{"compound": "AgCu4Ti", "space_group": "F-43m", "method": "DFT-r2SCAN", "E_form [eV/atom]": 0.0}
{"compound": "Co", "space_group": "Fm-3m", "system": "V substituting for Co, 1 in 27", "method": "DFT-PBE", "remark": "doubtful", "substitutional energy [eV]": -0.1}
{"compound": "face-centered cubic Pb", "method": "DFT-PBE", "stiffness matrix element C44 [GPa]": 17.17, "isotropic Poisson ratio (VRH)": 0.369, "v_L (polycrystal) [km s⁻¹]": 2.273, "v_t (polycrystal) [km s⁻¹]": 1.035, "Debye temperature derived from elastic moduli [K]": 109.6, "expt.": "C44 = 14 GPa (single crystal, 298 K), Poisson's ratio = 0.44 (fcc, 298 K), longitudinal speed of sound = 2.2 km/s (approximate), transverse speed of sound = 0.7 km/s (rolled), Debye temperature = 90 K (calorimetric)"}
{"compound": "InP3", "space_group": "R-3m", "method": "isotropic Eliashberg theory in PBEsol", "T_c (isotropic Migdal–Eliashberg) [K]": 0.0}
{"compound": "HfTiC2", "space_group": "I41/amd", "method": "DFT-PBEsol", "lowest optical phonon frequency at Γ (imaginary shown as negative) [cm-1]": 174.2, "phonon-limited basal-plane resistivity at room temperature [uOhm cm]": 18.15, "c-axis electron-phonon resistivity at room temperature [uOhm cm]": 15.56, "electron-phonon coupling constant λ": 0.206, "electron mean free path at room temperature [nm]": 18.21}
{"compound": "Al2BaSb2O7", "space_group": "R32", "method": "DFT-r2SCAN", "bulk modulus K [GPa]": 61}
{"compound": "FrGeCl3", "space_group": "R3m", "method": "r2SCAN+rVV10", "large-polaron mass m_pol (electrons) [m_e]": 1.207, "hole large-polaron effective mass [m_e]": 0.388, "Fröhlich α_e": 3.14, "large electron polaron binding energy [meV]": 78.3, "hole Fröhlich coupling constant α": 2.04, "large-polaron binding energy E_p (holes) [meV]": 49.9}
{"compound": "SiNI", "space_group": "Pca21", "method": "r2SCAN+rVV10", "highest zone-centre vibrational wavenumber excluding the longitudinal-optical (LO) shift [cm-1]": 929, "Raman shift of the strongest line from 120 to 400 cm⁻¹ [cm-1]": 141, "dS/dΩ of the strongest Raman line within 120–400 cm⁻¹ [10⁻⁹ per cm and steradian]": 976.9, "combined scattering efficiency of all Raman peaks from 120 to 400 cm⁻¹ (longitudinal optical phonons omitted) [10⁻⁹ per cm and steradian]": 1079.9, "integrated intensity of the strongest Raman peak between 120 and 400 cm⁻¹ relative to the whole spectrum [%]": 77}
{"compound": "Bi3AgCs", "space_group": "I4mm", "method": "r2SCAN with spin-orbit coupling", "Fermi-surface-averaged spin splitting in r²SCAN [meV]": 265}
{"compound": "InSbO2", "space_group": "Imma", "method": "HSE06+D3", "D_calc [g/cm^3]": 6.50, "decomposition energy ΔE_d (compound minus competing phases) [meV atom⁻¹]": 277}
{"compound": "AlGa2KF6", "space_group": "Fm-3m", "method": "DFT-r2SCAN", "magnetic moment [μB per atom]": 0.0}
{"compound": "InScN2", "space_group": "P3m1", "method": "DFT-r2SCAN", "calculated direct band gap [eV]": 1.852}